Simulation summary

SevenNet-l3i5 (machine-learned potential) run on trigonal CdMgO4Zn2 (P3m1, No. 156) finished: cell volume (8 atoms) = 107.6 Å³
DFT-PBEsol run on monoclinic AlGa2InO6 (Cm, No. 8) finished: unit cell volume (20 atoms) = 221.6 Å³, volume per atom = 11.08 Å³
HSE12s run on monoclinic AlGa5Ti4Zn2 (Cm, No. 8) finished: unit cell volume (24 atoms) = 368.5 Å³
DFT (LDA) run on SnCdHg3S5 (R3m) finished: conventional cell volume (hexagonal axes) = 778.2 Å³, number of atoms in the cell = 30
DFT-HSE06 run on MgSc2ZrO (P4/mmm) finished: conventional cell volume = 89.28 Å³, number of formula units Z = 1
DFT-r2SCAN run on PdP3 (Im-3) finished: volume of the unit cell (32 atoms) = 547.5 Å³, volume per atom = 17.11 Å³
r2SCAN+rVV10 run on orthorhombic PS3V (Pnnm, No. 58) finished: volume of the conventional unit cell = 370.0 Å³, number of atoms in the cell = 20, volume per atom = 18.50 Å³
r2SCAN+D3(BJ)-ATM run on monoclinic Cu2La3Zn4 (C2/m, No. 12) finished: unit cell volume (Z = 2) = 386.8 Å³
DFT-PBEsol run on orthorhombic AuCuSn2 (Imm2, No. 44) finished: conventional cell volume = 655.9 Å³, number of formula units Z = 8
DFT-PBE run on hexagonal La2O2S (P-3m1) finished: unit cell volume = 99.65 Å³, number of atoms in the cell = 5
PBE+D3(BJ) run on trigonal SSeZr (P3m1, No. 156) finished: unit cell volume = 140.7 Å³, number of atoms in the cell = 6, volume per atom = 23.46 Å³
MACE-MPA-0 (machine-learned potential) run on monoclinic Al3CNP2Si (Pm, No. 6) finished: unit-cell volume = 117.8 Å³, number of formula units Z = 1, volume per atom = 14.73 Å³